CuAg₂YF₈ (P1̄) by r²SCAN+U -> (ρλ)_max (worst transport axis) 308 ×10⁻¹⁶ Ω m², spin polarisation of the current 100 %
Ti2Si2O7 (C2/m), +0.75% uniaxial strain along [010] by DFT-PBEsol -> net spin moment 0.18 μ_B/atom
CoFr₂O₃ (Cmcm) by r²SCAN+U -> density of states effective mass for electrons 18 m₀, 300 K effective density of conduction-band states N_C 1.9e+21 cm^-3, ΔE to next CB (same spin) 0.00 eV, hole eff. mass 11 m₀, hole density-of-states effective mass 9.9 m₀, N_v at 300 K 7.8e+20 cm^-3
Cd₂GeP₄ (Pnma), substitutional S on the P site (SP), Wyck. 4c, x/a = 0.1, y/b = 0.25, z/c = 0.96 by DFT-HSE06 -> transition level ε(+1/0) measured from the VBM 1.24 eV, transition level ε(+1/0) measured down from the CBM 0.02 eV
InNiCoSb (Pmma), +1.5% (100) biaxial strain by DFT-PBEsol -> DOS within ~0.2 eV of E_F 0.700 states/eV per atom, spin polarisation near the Fermi level -32.81 %, largest local spin magnetic moment μ_spin 0.807 Bohr magnetons, energy relative to the unstrained structure 3.366 meV per atom, average in-plane normal stress (+ tensile, − compressive) 2.419 GPa
Al₂ZrSi (I4/mmm) by DFT-HSE06 -> DOS within ~0.2 eV of E_F 0.304 states/eV per atom, Fermi velocity averaged over the Fermi surface 7.028 10⁵ m/s
TiCdInCl₆ (112̄0) surface (P312), slab thickness = 9.9 Å by DFT-HSE06 -> valence band maximum below the vacuum level 6.61 eV
AgCu2TaSe4 (P-42m), Cu vacancy by r²SCAN+rVV10 with HSE06 band edges -> transition level ε(0/-1) measured from the VBM 0.20 eV, transition level ε(0/-1) measured down from the CBM 2.11 eV